tetragonal LaIr₂Si₂ (space group I4/mmm, #139) (temperature: 2300, phases: both) was studied in r2SCAN meta-GGA, where its enthalpy of fusion at 2300 K from ab initio molecular dynamics equals 202.5 kJ/mol, its (V_liq − V_cryst)/V_cryst at T = 2300 K from ab initio MD equals 9.3 %, its density in the molten state at 2300 K (DFT-MD) equals 9.15 g cm⁻³, its electronic density of states at the Fermi level of the liquid at 2300 K from ab initio molecular dynamics equals 0.55 per eV and atom and its V_cryst (AIMD, 2300 K) equals 19.23 Å³ per atom.